Ge<sub>11</sub>Si<sub>3</sub> (R3); r²SCAN+rVV10; cell volume (hexagonal axes) 922.3 Å³; number of atoms in the cell 42
Ag2O (Fm-3m); r²SCAN; cell volume V (12 atoms) 185.9 Å³
CGaSc<sub>2</sub>Zr (P4/mmm); r²SCAN; cell volume (Z = 1) 89.23 Å³
zinc-blende germanium carbide (F-43m); PET-OMat-S (machine-learned potential); volume of the conventional unit cell 97.53 Å³; number of atoms in the cell 8
chalcopyrite silver gallium sulfide; r²SCAN+rVV10; cell volume V 339.4 Å³; number of atoms in the cell 16
PtSi<sub>2</sub>Y<sub>3</sub>Zn<sub>3</sub> (P-62m); r²SCAN; unit cell volume (Z = 1) 172.9 Å³
Mg<sub>2</sub>P<sub>4</sub>SiSn (Pc); r²SCAN+rVV10; unit cell volume 727.7 Å³; number of atoms in the cell 32; volume per atom 22.74 Å³
Al<sub>5</sub>NbNiTi (P2); GGA-PBEsol; unit cell volume (Z = 1) 119.8 Å³
Hg4Te3S (P-43m); GGA-PBEsol; cell volume 257.6 Å³; number of atoms in the cell 8; volume per atom 32.20 Å³
Al<sub>3</sub>HfTi<sub>2</sub> (Cmmm); r²SCAN; unit cell volume (12 atoms) 203.6 Å³; volume per atom 16.97 Å³
InPb<sub>3</sub>Ru<sub>2</sub> (Fmmm); r²SCAN; volume of the conventional unit cell 559.9 Å³; number of atoms in the cell 24
Zn2GeO4 (Pbam); GGA-PBEsol; volume of the conventional unit cell 138.3 Å³; number of atoms in the cell 14
Ba<sub>3</sub>InO (Pm-3m); r²SCAN+rVV10; unit cell volume (Z = 1) 164.1 Å³
BaLaCo2O6 (P4/mmm); GGA-PBEsol; unit-cell volume 112.1 Å³; number of atoms in the cell 10; volume per atom 11.21 Å³
Al4GeO8 (C2/m); r²SCAN; conventional cell volume (26 atoms) 256.8 Å³
B<sub>2</sub>CGa<sub>3</sub>Ni<sub>9</sub> (P-3m1); GGA-PBEsol; unit cell volume 159.5 Å³; number of formula units Z 1; volume per atom 10.63 Å³